Simulation summary

At the PBEsol level, tetragonal SrInAlSe4 [P4/nbm] shows a static permittivity of 10.5. At the r2SCAN level, Y2ScN3 [P-3m1] shows a static permittivity of 69.3. At the r²SCAN and r²SCAN+rVV10 level, rhombohedral Sr5Ca3Te8 [R-3m] shows a static permittivity of 10.7. At the PBEsol level, triclinic Be2Al2Si2P5N [P1] (remark: doubtful) shows a static permittivity of 12.9. At the PBEsol level, tetragonal BaAl2Se4 [I422] shows a static permittivity of 9.5. At the r2SCAN level, monoclinic Na2MgZrSe4 [P2/m] (under biaxial strain of +1% in the (010) plane, other dimensions fixed) (remark: doubtful) shows a static permittivity of 29.9. According to r2SCAN, Li6S2Se [I4/mmm] (+1.5% biaxial strain in the (001) plane, other dimensions held) has a static permittivity of 7.8. At the r2SCAN level, CaH2P4O12 [P21/c] shows a static permittivity of 5.1. At the PBEsol level, orthorhombic titanium orthosilicate [Cmmm] (remark: doubtful) shows a static permittivity of 127.2. Experiment gives Ti0.5Si0.5O2 (alloy) a static permittivity of 23 (sol-gel film calcined at 600 C, 0.5 kHz to 13 MHz, approximate). At the r2SCAN level, monoclinic BeZn3Te2S2 [C2] shows a static permittivity of 9.6. According to r2SCAN, tetragonal CsBeAs [P4/nmm] (remark: doubtful) has a static permittivity of 12.8. At the r²SCAN+U and HSE06 level, K2CrH2F8 [P21/c] shows a static permittivity of 5.0. According to PBEsol, tetragonal CaSnN2 [P4/nmm] (remark: doubtful) has a static permittivity of 88.0. At the PBEsol level, tetragonal Na2Mg2PAs [P4mm] (remark: doubtful) shows a static permittivity of 16.8. According to r²SCAN and r²SCAN+rVV10, orthorhombic DyCo(CN)6·4H2O [Cmcm] has a static permittivity of 4.6. At the PBEsol level, orthorhombic NaYSeTe [I2_12_12_1] (+1.6% equibiaxial strain in (001)) shows a static permittivity of 14.7. At the PBEsol level, zinc-blende boron phosphide [F-43m] (uniaxial strain ε = -1% along [110]) shows a static permittivity of 9.5. As measured, unstrained BP (cubic, F-43m) has a static permittivity of 11 (298 K). According to r²SCAN and r²SCAN+rVV10, monoclinic Al3AsTe3 [Cm] has a static permittivity of 10.0. According to PBEsol, triclinic CaAl2Ga2O7 [P-1] has a static permittivity of 11.0. According to r²SCAN+D3(BJ)-ATM, LaHfNbO6 [P-31c] (-1% biaxial strain in the (0001) plane) has a static permittivity of 27.0. According to r²SCAN+U and HSE06, WMoF6 [R-3] has a static permittivity of 4.8. At the r2SCAN level, YAP (yttrium orthoaluminate) (under biaxial strain of -2.4% in the (001) plane, other dimensions fixed) shows a static permittivity of 15.3. Measurements on unstrained YAlO3 (Pnma) find a static permittivity of 16 (298 K). According to r2SCAN, trigonal Rb2PtC2 [P-3m1] has a static permittivity of 11.5. According to PBEsol, triclinic Li2InAlSeS3 [P1] has a static permittivity of 7.8. According to r2SCAN, Y2O2Se [P-3m1] has a static permittivity of 13.5. At the r²SCAN and r²SCAN+rVV10 level, monoclinic Cu2Al2Te3Se [C2] shows a static permittivity of 9.9. At the r2SCAN level, Ca2MgS3 [P-3m1] shows a static permittivity of 12.3. At the PBE+D3 level, rock-salt rubidium bromide shows a static permittivity of 5.1. As measured, it has a static permittivity of 5 (at 2 MHz). At the r2SCAN level, orthorhombic BaMg2S3 [Immm] shows a static permittivity of 14.4. According to r²SCAN and r²SCAN+rVV10, tetragonal Ba4TiSb4 [P4_2/nmc] has a static permittivity of 16.8. At the r2SCAN level, orthorhombic zirconium titanate [P2_12_12] shows a static permittivity of 72.9. In the lab, ZrTiO4 (disordered (high-temperature form), Pbcn) shows a static permittivity of 43.8 (ceramic, at 8.2 GHz, 96% dense, quenched, cation-disordered). At the revPBE+D3 level, alpha-TeO2 [P41212] shows a static permittivity of 26.0. Measurements on it find a static permittivity of 23.4 (single crystal, 298 K).